Computed values

Fe$_3$PdPt$_6$ (P2$_1$/m) by r2SCAN meta-GGA -> electric field gradient V$_{zz}$ at Pd -0.68 ×10²¹ V/m², EFG asymmetry (Pd) 0.73, absolute value of eQV_zz/h at the palladium nucleus 10.9 MHz, highest-frequency Pd NQR line 3.00 MHz
γ-MgH$_2$ by r2SCAN meta-GGA -> E$_{hull}$ 0.0 meV per atom, cohesive energy 2.39 eV atom⁻¹, ρ$_{calc}$ 1.48 g/cm^3 [experiment: MgH2 (P42/mnm): cohesive energy = 658.3 kJ/mol (298.15 K, atomisation enthalpy at 298 K), density = 1.45 g/cm³]
Mg$_3$ZnS$_4$ (P$\bar{4}$3m), antisite zinc on the sulfur sublattice (Zn$_\text{S}$), in the growth regime where the defect forms most readily by r²SCAN with HSE06 band edges (remark: further charges may be stable) -> defect formation energy at mid-gap 2.90 eV
C$_{17}$H$_{10}$Br$_2$F$_2$N$_6$ (P2$_1$/m) by r²SCAN+rVV10 shifted to the HSE06 gap -> long-wavelength refractive index 1.84, high-frequency dielectric constant ε$_∞$ 3.39, refractive index n (λ = 589 nm) 1.91, double refraction at long wavelengths 0.206, birefringence value (Δn) at λ = 589 nm 0.229, Abbe number V$_d$ 17